Computed values

crystal & space group & method & remark & result \\
\hline
Ga$_4$Ti$_7$O$_{16}$ (gallium titanium oxide) & #166 & r2SCAN meta-GGA & - & volume of the unit cell (hexagonal axes, 81 atoms) 1012 Å³ \\
BaSr3Ag4Sb4 & C2/m & BLYP & - & volume of the conventional unit cell (24 atoms) 771.2 Å³ \\
Ba$_2$Cu$_3$O$_4$Cl$_2$ & #139 & r2SCAN meta-GGA & - & volume of the conventional unit cell 430.1 Å³; number of atoms in the cell 22; volume per atom 19.55 Å³ \\
CuNiCoFeO4 & P2/c & r2SCAN+U & - & cell volume 334.1 Å³; number of atoms in the cell 32; volume per atom 10.44 Å³ \\
Al3GaAs4 & P-43m & PET-MAD-S 1.6 (machine-learned potential) & - & unit cell volume 183.2 Å³; number of formula units Z 1 \\
CsNaCa$_6$Ge$_2$As$_2$ & #10 & r2SCAN meta-GGA & - & volume of the unit cell 803.8 Å³; number of formula units Z 2 \\
PrPtSb (praseodymium platinum antimonide) & #186 & r2SCAN+rVV10 & - & unit cell volume (Z = 2) 146.9 Å³ \\
BaY2WTe6 & P21/m & r2SCAN+rVV10 & - & unit cell volume (60 atoms) 2122 Å³ \\
In$_2$GaAlAs$_4$ (indium gallium aluminum arsenide) & #8 & DFT (PBEsol) & - & conventional cell volume 407.0 Å³; number of formula units Z 2; volume per atom 25.44 Å³ \\
Sc$_2$AlIn$_2$GaN$_6$ & #5 & DFT-LDA & - & unit cell volume 255.7 Å³; number of formula units Z 2 \\
Y$_2$PbTe (yttrium lead telluride) & #166 & r2SCAN+rVV10 & - & volume of the unit cell (hexagonal axes, 12 atoms) 362.4 Å³ \\
Ba$_2$V$_5$O$_9$ (barium vanadium oxide) & #123 & r2SCAN meta-GGA & - & volume of the unit cell 182.6 Å³; number of formula units Z 1 \\
Fe$_7$Al$_2$ intermetallic & #164 & CHGNet 0.3.0 (machine-learned potential) & - & conventional cell volume (9 atoms) 105.7 Å³ \\
BaAg$_2$GeS$_4$ & #23 & HISS+SOC & doubtful & cell volume V 379.3 Å³; number of formula units Z 2 \\
SrZn$_2$Sn$_2$ intermetallic & #11 & r2SCAN+SOC & - & volume of the conventional unit cell (Z = 2) 242.3 Å³ \\
AgGaSe2 & R-3m & HSE06 hybrid DFT & - & unit cell volume (hexagonal axes, 12 atoms) 289.5 Å³ \\